With HSE, we obtain for LaAgMg3In2 (P-4m2, no. 115) a longitudinal speed of sound in a polycrystal of 4.242 km/s, a transverse speed of sound in a polycrystal of 2.535 km/s and an elastic Debye temperature of 284.9 K.

With PET-OMAD-S (machine-learned potential), we obtain for CaCu4In (F-43m) a longitudinal speed of sound in a polycrystal of 4.475 km/s, a transverse speed of sound in a polycrystal of 2.402 km/s and an elastic Debye temperature of 322.6 K.

Calculations on VMnFeSn (F-43m) with MACE-MPA-0 (machine-learned potential) yield a longitudinal speed of sound in a polycrystal of 5.131 km/s, a transverse speed of sound in a polycrystal of 2.564 km/s and an elastic Debye temperature of 358.7 K.

Calculations on alpha-Al with r²SCAN yield a longitudinal speed of sound in a polycrystal of 7.235 km/s, a transverse speed of sound in a polycrystal of 3.816 km/s and an elastic Debye temperature of 504.8 K. As measured, it has a longitudinal speed of sound of 6400 m/s (298 K), a transverse speed of sound of 3109 m/s (polycrystal) and a Debye temperature of 428 K (low-temperature value).

With GGA-PBEsol, we obtain for WMo2C3 (Cm, no. 8) a longitudinal speed of sound in a polycrystal of 8.168 km/s, a transverse speed of sound in a polycrystal of 4.918 km/s and an elastic Debye temperature of 746.6 K.

Calculations on Rh3GaC (Pm-3m, no. 221) with MACE-MPA-0 (machine-learned potential) yield a longitudinal speed of sound in a polycrystal of 5.509 km/s, a transverse speed of sound in a polycrystal of 2.683 km/s and an elastic Debye temperature of 382.1 K.

Calculations on V6RhPd (Pm-3, no. 200) with MACE-MPA-0 (machine-learned potential) yield a longitudinal speed of sound in a polycrystal of 5.924 km/s, a transverse speed of sound in a polycrystal of 3.024 km/s and an elastic Debye temperature of 422.5 K.

With PET-OMAD-S (machine-learned potential), we obtain for LaMg5 (F-43m) a longitudinal speed of sound in a polycrystal of 3.975 km/s, a transverse speed of sound in a polycrystal of 1.714 km/s and an elastic Debye temperature of 195.6 K.

With SevenNet-0 (machine-learned potential), we obtain for HfCuRhIn (F-43m, no. 216) a longitudinal speed of sound in a polycrystal of 3.973 km/s, a transverse speed of sound in a polycrystal of 1.135 km/s and an elastic Debye temperature of 150.1 K.

With EAM (force field), we obtain for ZrCo5 (F-43m, no. 216) a longitudinal speed of sound in a polycrystal of 5.606 km/s, a transverse speed of sound in a polycrystal of 2.750 km/s and an elastic Debye temperature of 395.4 K.

Calculations on InAl3P2Sb2 (Cm, no. 8) with GGA-PBEsol yield a longitudinal speed of sound in a polycrystal of 5.056 km/s, a transverse speed of sound in a polycrystal of 2.758 km/s and an elastic Debye temperature of 310.5 K.

With GGA-PBEsol, we obtain for Al3InP3Sb (Pmm2) a longitudinal speed of sound in a polycrystal of 5.796 km/s, a transverse speed of sound in a polycrystal of 3.204 km/s and an elastic Debye temperature of 370.4 K.

With PET-MAD-S 1.6 (machine-learned potential), we obtain for Ti3W5 (Im-3m, no. 229) a longitudinal speed of sound in a polycrystal of 4.568 km/s, a transverse speed of sound in a polycrystal of 2.092 km/s and an elastic Debye temperature of 278.7 K.

Calculations on YAgCuSn (F-43m, no. 216) with MACE-MPA-0 (machine-learned potential) yield a longitudinal speed of sound in a polycrystal of 3.555 km/s, a transverse speed of sound in a polycrystal of 1.355 km/s and an elastic Debye temperature of 167.8 K.

With MACE-MPA-0 (machine-learned potential), we obtain for spinel MgAl2Se4 a longitudinal speed of sound in a polycrystal of 4.862 km/s, a transverse speed of sound in a polycrystal of 2.447 km/s and an elastic Debye temperature of 289.3 K.

Calculations on In3GaAl2N6 (P1, no. 1) with PET-MAD-S 1.6 (machine-learned potential) yield a longitudinal speed of sound in a polycrystal of 6.870 km/s, a transverse speed of sound in a polycrystal of 3.773 km/s and an elastic Debye temperature of 533.3 K.

With PET-OMat-S (machine-learned potential), we obtain for SrCaGe (F-43m, no. 216) a longitudinal speed of sound in a polycrystal of 4.186 km/s, a transverse speed of sound in a polycrystal of 2.416 km/s and an elastic Debye temperature of 245.2 K.

Calculations on Pd2RhAl3 (P-3m1, no. 164) with GGA-PBEsol yield a longitudinal speed of sound in a polycrystal of 5.520 km/s, a transverse speed of sound in a polycrystal of 2.354 km/s and an elastic Debye temperature of 330.4 K.

With MACE-MPA-0 (machine-learned potential), we obtain for LiTiPtIn (F-43m) a longitudinal speed of sound in a polycrystal of 4.744 km/s, a transverse speed of sound in a polycrystal of 2.487 km/s and an elastic Debye temperature of 327.9 K.

Calculations on Ga2AlAs2P (Imm2, no. 44) with r²SCAN yield a longitudinal speed of sound in a polycrystal of 5.762 km/s, a transverse speed of sound in a polycrystal of 3.373 km/s and an elastic Debye temperature of 397.7 K.